Calculated properties

formula  symmetry  theory  remark  result
NiMn$_{3}$Sb$_{2}$  P4/nmm, tetragonal  DFT-r2SCAN  the magnetic order is undecided  total spin moment 3.73 μB per formula unit
SnSr  Cmcm, orthorhombic  DFT-r2SCAN  -  net magnetic moment 0.00 μB per formula unit
VCo$_{2}$Sr$_{2}$F$_{12}$  P$\bar{1}$, triclinic  DFT-r2SCAN  another spin order may be lower  total moment μ$_{tot}$ 5.00 μB per formula unit
Co$_{3}$Os$_{2}$Ge  P$\bar{3}$m1, trigonal  BEEF-vdW  another spin order may be lower  net magnetic moment 2.47 μB per formula unit